Q: What does DFT (PBEsol) give for TiPt8 (space group I4/mmm)?
A: The unit cell volume (Z = 2) is 268.1 Å³ and the volume per atom is 14.89 Å³.

Q: What does HSE06 hybrid DFT give for CsInTeO3Br2 (space group P-1, #2)?
A: The unit cell volume is 449.3 Å³ and the number of formula units Z is 2.

Q: What does bond-order (force field) give for zinc blende cadmium telluride?
A: The unit cell volume (8 atoms) is 272.7 Å³.

Q: What does WC give for Pb (lead) (space group Im-3m, #229)?
A: The unit cell volume is 61.73 Å³ and the number of atoms in the cell is 2.

Task: estimate the BEEF-vdW result for Tl5Cl2Br3 (space group C2/m).
Answer: unit cell volume 784.6 Å³ and number of formula units Z 2

Q: What does PBE+D3(BJ) give for GaSbTe3 (space group R3m)?
A: The unit cell volume (hexagonal axes, 15 atoms) is 428.8 Å³.

Task: estimate the DFT (PBE) result for In2Fe (space group Fmmm, #69).
Answer: unit cell volume (Z = 8) 473.8 Å³

Task: estimate the rMS-RPBEl result for Ga4PBiSb2 (space group P-42m, #111).
Answer: unit cell volume 221.6 Å³, number of formula units Z 1 and volume per atom 27.70 Å³

Q: What does DFT (PBEsol) give for Heusler AlRu2Ti (space group Fm-3m, #225)?
A: The unit cell volume is 218.8 Å³ and the number of formula units Z is 4.

Task: estimate the PET-MAD-S 1.6 (machine-learned potential) result for In5CuSe8 (space group P-42m, #111).
Answer: unit cell volume (Z = 1) 394.0 Å³

Q: What does DFT (PBEsol) give for Ba2FeNbO6 (space group Fm-3m) (remark: not the ground state)?
A: The unit cell volume is 528.5 Å³ and the number of atoms in the cell is 40.

Task: estimate the MACE-MPA-0 (machine-learned potential) result for Pt2CoHf (space group P4/mmm, #123).
Answer: unit cell volume (4 atoms) 61.00 Å³